Simulation summary

Ba$_{2}$Ge$_{2}$In (C2/m) by r²SCAN => zz component of the In electric-field-gradient tensor in its principal axis system -3.00 ×10²¹ V/m², asymmetry parameter of the electric field gradient at In 0.84, unsigned quadrupole coupling constant (QCC) of In 56.0 MHz, highest ν$_{NQR}$(In) 8.78 MHz
NbO$_{4}$Sb (P-1) by r²SCAN => number of 4d electrons per niobium atom in filled states 2.5, centroid of the occupied Nb 4d PDOS (E$_{VBM}$ = 0) -4.33 eV, number of 5s electrons per antimony atom in filled states 1.6, centroid of the occupied Sb 5s PDOS (E$_{VBM}$ = 0) -5.99 eV, number of 5p electrons per antimony atom in filled states 1.4, centroid of the occupied Sb 5p PDOS (E$_{VBM}$ = 0) -3.87 eV
Ag$_{2}$SrTe$_{2}$ (P-3m1) by HSE06 + SOC => σ$_{aa}$/τ at zero doping and T = 900 K 0.00025 ×10¹⁸ per Ω m s, intrinsic c-axis conductivity normalised by the relaxation time τ at 900 K 0.00026 ×10¹⁸ per Ω m s
AlAsO$_{3}$ (R-3), 300 K by r²SCAN+rVV10 => median free path of the heat carriers 160 nm, median v$_{g}$ of heat-carrying phonons 4.7 km s⁻¹, κ-weighted median phonon relaxation time 27 ps